Calculated properties

Compound & Symmetry & System & measured & Method & Remark & Formation energy [eV/atom] \\
\hline
Cu2RuO5 & P4mm & - & - & r²SCAN+rVV10 & - & -0.72 \\
Cs3Cd2Cl7 & I4/mmm & - & - & r²SCAN+rVV10 & - & -1.95 \\
CaInSiH & P3m1, #156 & - & - & DFT-LDA & - & -0.32 \\
Ta2O5 & Cmmm & started as P2/m & Ta2O5 (β, orthorhombic): formation enthalpy -2047.3 kJ/mol & SevenNet-0+D3(BJ) (machine-learned potential) & - & -2.87 \\
uranium palladium arsenide (UPdAs$_{2}$) & P4/nmm, #129 & - & - & HSE & doubtful: it includes the strain energy of another functional's geometry & -1.00 \\
CuInTeO$_{6}$ & P4$_{2}$nm, #102 & - & - & r²SCAN & - & -1.13 \\
rhombohedral Ba4As2BrI & R-3m & - & - & mBEEF & - & -1.84 \\
intermetallic CoPt$_{2}$Cu & Pmmm, #47 & - & - & OFR2 & - & -0.12 \\
Cu2MgV2O8 & P21/c & - & - & r²SCAN & - & -2.09 \\
BaAt$_{2}$ & P$\bar{3}$m1, #164 & - & - & rev-vdW-DF2 & - & -1.75 \\
intermetallic Cr$_{2}$Mn$_{3}$Al & P4/mmm, #123 & - & - & r²SCAN & - & 0.14 \\
silver tin telluride (Ag$_{2}$Sn$_{2}$Te$_{3}$) & R$\bar{3}$m, #166 & - & - & HSE06+D3 & - & -0.21 \\
gold(I) iodide & P4$_{2}$/ncm, #138 & - & formation enthalpy 0.2 kcal/mol, or 0.0043 eV/atom (298 K) & r²SCAN+rVV10 & - & -0.03 \\
thallium tantalum sulfide (Tl$_{4}$Ta$_{2}$S$_{11}$) & P$\bar{1}$, #2 & - & - & r²SCAN+rVV10 & - & -0.67 \\
Ga$_{19}$Sb$_{15}$P$_{4}$ & R3, #146 & - & - & r²SCAN & - & -0.26 \\
intermetallic ZnAuAg$_{3}$ & Cm, #8 & - & - & PET-MAD-S 1.6 (machine-learned potential) & - & -0.05 \\